When CuAu-type AgInS2 (temperature: 300, mass of: Ag, mass: 63.5) is calculated with Boltzmann equation in r2SCAN, with Ag's mass set to 63.5, the κ_l,avg (300 K, BTE, r2SCAN, mass of one element modified) is 1.68 W/m·K, the maximum directional κ_L at 300 K from the r2SCAN phonon Boltzmann transport equation with one element's mass modified is 1.91 W/m·K, the r2SCAN BTE phonon thermal conductivity κ_ph in the direction of poorest heat conduction at 300 K, with one element assigned a different mass is 1.22 W/m·K, the ratio of maximum to minimum directional lattice thermal conductivity at 300 K from the Boltzmann transport equation with r2SCAN and an altered atomic mass for one element is 1.56, the isotopically pure average lattice thermal conductivity at 300 K (r2SCAN, BTE, one element's mass changed) is 1.69 W/m·K and the r²SCAN BTE mode-averaged phonon linewidth normalized by frequency at 300 K with mass substitution on one element is 4.23 %.
When orthorhombic LaO3Sc (temperature: 300, mass of: La, mass: 164.9) is calculated with Boltzmann equation in r2SCAN, with La's mass set to 164.9, the κ_l,avg (300 K, BTE, r2SCAN, mass of one element modified) is 5.25 W/m·K, the maximum directional κ_L at 300 K from the r2SCAN phonon Boltzmann transport equation with one element's mass modified is 5.66 W/m·K, the r2SCAN BTE phonon thermal conductivity κ_ph in the direction of poorest heat conduction at 300 K, with one element assigned a different mass is 4.75 W/m·K, the ratio of maximum to minimum directional lattice thermal conductivity at 300 K from the Boltzmann transport equation with r2SCAN and an altered atomic mass for one element is 1.19, the isotopically pure average lattice thermal conductivity at 300 K (r2SCAN, BTE, one element's mass changed) is 5.26 W/m·K and the r²SCAN BTE mode-averaged phonon linewidth normalized by frequency at 300 K with mass substitution on one element is 2.68 %.